Calculations on RbGaTe2 (P63/mmc) with PBEsol yield a cell volume V of 252.6 Å³ and a number of atoms in the cell of 8.
With r²SCAN, we obtain for Hf4FeGa (P4/mcc) a conventional cell volume of 229.5 Å³ and a number of formula units Z of 2.
Calculations on Rb3NiO2 (P42/mnm) with SevenNet-0 (machine-learned potential) yield a volume of the unit cell (12 atoms) of 302.5 Å³ and a volume per atom of 25.21 Å³.
Calculations on Cr3Al3C (Fd-3m) with PBEsol yield a unit-cell volume (Z = 16) of 1287 Å³.
Calculations on LiRu2Si (Fm-3m) with HSE06 yield a unit cell volume (16 atoms) of 188.6 Å³.
Calculations on PtV5Te12 (Cm) with r2SCAN+rVV10 yield a cell volume (Z = 2) of 946.1 Å³ and a volume per atom of 26.28 Å³.
With r2SCAN+rVV10, we obtain for LiCe2Br8 (C2/m) a unit-cell volume (Z = 2) of 641.3 Å³ and a volume per atom of 29.15 Å³.
Calculations on YPdAs2 (P4/nmm) with PET-OMat-S (machine-learned potential) yield a volume of the unit cell of 158.0 Å³, a number of atoms in the cell of 8 and a volume per atom of 19.75 Å³.
With r²SCAN, we obtain for AgSbO3 (Pnn2) a volume of the unit cell (Z = 12) of 825.6 Å³.
With LDA, we obtain for Nb2WCN2 (Pm) a unit-cell volume (6 atoms) of 62.78 Å³ and a volume per atom of 10.46 Å³.
With PBE, we obtain for Ge3Si (P63mc) a conventional cell volume of 183.5 Å³, a number of formula units Z of 2 and a volume per atom of 22.94 Å³.
With PET-OMAD-S (machine-learned potential), we obtain for ScNbSi (P4/nmm) a unit cell volume (Z = 2) of 108.8 Å³.
With r²SCAN, we obtain for Fe2Co3Ge (P-3m1) a volume of the unit cell of 138.7 Å³, a number of atoms in the cell of 12 and a volume per atom of 11.56 Å³.
With PET-MAD-S 1.6+D3(BJ) (machine-learned potential), we obtain for Ne (Im-3m) a unit cell volume (2 atoms) of 33.95 Å³.
Calculations on TaSiC2 (P3m1) with SevenNet-l3i5 (machine-learned potential) yield a volume of the conventional unit cell (16 atoms) of 197.8 Å³.
With r²SCAN, we obtain for UNiGa5 (P4/mmm) (remark: not the ground state; doubtful) a unit cell volume (Z = 1) of 121.5 Å³.
With MACE-MPA-0 (machine-learned potential), we obtain for Sc2TiZn (P4/mmm) a unit cell volume of 78.31 Å³ and a number of atoms in the cell of 4.
Calculations on MnIr3 (P63/mmc) with r²SCAN yield a unit cell volume (Z = 2) of 111.2 Å³.
With CHGNet 0.3.0+D3(BJ) (machine-learned potential), we obtain for WMoS2Se2 (P3m1) a unit cell volume (6 atoms) of 111.8 Å³.
Calculations on AgZnGaSe3 (Cm) with r2SCAN+D3(BJ)-ATM yield a unit cell volume of 286.4 Å³ and a number of formula units Z of 2.
With PET-OMat-S (machine-learned potential), we obtain for hexagonal close-packed Rh a unit cell volume (2 atoms) of 28.26 Å³.
With MACE-MPA-0 (machine-learned potential), we obtain for TaMo3N4 (P-3m1) a unit cell volume (8 atoms) of 81.63 Å³.
Calculations on corundum-type Ga2O3 with r2SCAN+U yield a volume of the conventional unit cell (hexagonal axes) of 289.2 Å³ and a number of formula units Z of 6.
Calculations on Ga3Al5Sb7As (R3m) with r²SCAN yield a unit-cell volume (hexagonal axes) of 1366 Å³ and a number of atoms in the cell of 48.
Calculations on TlTbS2 (R-3m) with r2SCAN+rVV10 yield a conventional cell volume (hexagonal axes) of 310.7 Å³, a number of atoms in the cell of 12 and a volume per atom of 25.89 Å³.
With r2SCAN+rVV10, we obtain for InVSe2 (P-6m2) a unit cell volume of 87.76 Å³ and a number of formula units Z of 1.
With LDA, we obtain for AgPO3 (R3m) a cell volume V (hexagonal axes, Z = 3) of 181.5 Å³.
With PBEsol, we obtain for AuInSn2 (P4mm) a volume of the unit cell of 93.24 Å³ and a number of atoms in the cell of 4.
Calculations on LiZr3In4 (P4/mmm) with r2SCAN+rVV10 yield a conventional cell volume of 165.3 Å³, a number of atoms in the cell of 8 and a volume per atom of 20.66 Å³.
With r2SCAN+rVV10, we obtain for Dy2O2(SO4) (C2/c) a unit cell volume (36 atoms) of 415.1 Å³ and a volume per atom of 11.53 Å³.
Calculations on K2ThCl6 (P-62m) with PBEsol yield a conventional cell volume of 233.0 Å³, a number of atoms in the cell of 9 and a volume per atom of 25.89 Å³.
Calculations on RbCa3ZnPAs2 (Pmm2) with r2SCANh yield a volume of the unit cell of 248.9 Å³ and a number of formula units Z of 1.